Computed values

Formula & Space group & Theory & Remark & Result \\
\hline
ScCoIrIn & F-43m & r²SCAN & - & distance to the convex hull 85 meV/atom; cohesive energy 5.07 eV/atom; Fermi-level density of states 0.35 per eV per atom; bare electronic specific heat coefficient γ 3.28 mJ/(mol K²); density 10.59 g/cm³; ΔH$_f$ (incl. SOC) -0.492 eV/atom \\
HfFeAl5 & P4/mmm & r²SCAN & - & distance to the convex hull 26 meV/atom; cohesive energy 4.48 eV/atom; Fermi-level density of states 0.42 per eV per atom; bare electronic specific heat coefficient γ 7.00 mJ/(mol K²); density 5.48 g/cm³; ΔH$_f$ (incl. SOC) -0.338 eV/atom \\
BaCuP & P-6m2 & r²SCAN & - & lowest zone-centre optic mode frequency (negative when imaginary) 111.1 cm-1; average linear CTE at room temperature 14.64 ×10⁻⁶ K⁻¹; linear thermal expansivity normal to the c-axis at room temperature 13.80 ×10⁻⁶ K⁻¹; linear thermal expansion coefficient parallel to the c axis at room temperature 16.33 ×10⁻⁶ K⁻¹; Gruneisen gamma at room temperature 1.626; heat capacity at constant pressure (300 K) 72.63 J/(mol K) \\
La$_2$CSe & R$\bar{3}$m & r²SCAN & - & distance to the convex hull 57 meV/atom; cohesive energy 5.73 eV/atom; Fermi-level density of states 0.04 per eV per atom; bare electronic specific heat coefficient γ 0.36 mJ/(mol K²); density 6.15 g/cm³ \\
Ir$_{12}$Mg$_2$P$_7$ & P$\bar{6}$ & r²SCAN & - & distance to the convex hull 54 meV/atom; cohesive energy 5.87 eV/atom; Fermi-level density of states 0.43 per eV per atom; bare electronic specific heat coefficient γ 21.2 mJ/(mol K²); density 14.1 g/cm³; ΔH$_f$ (incl. SOC) -0.471 eV/atom \\
Mn$_4$V$_5$Ti & P4/mmm & r²SCAN & - & distance to the convex hull 25 meV/atom; cohesive energy 4.25 eV/atom; Fermi-level density of states 0.63 per eV per atom; bare electronic specific heat coefficient γ 14.9 mJ/(mol K²); density 6.32 g/cm³ \\
CuCoPtTi & Pmmm & PBEsol+DMFT & - & electronic heat capacity coefficient 2.404 mJ/(mol K²) \\
In$_2$IrNd & Cmcm & r²SCAN & 4f levels left out & distance to the convex hull 0.0 meV/atom; Fermi-level density of states 0.61 per eV per atom; bare electronic specific heat coefficient γ 5.72 mJ/(mol K²); density 10.32 g/cm³; ΔH$_f$ (incl. SOC) -0.669 eV/atom \\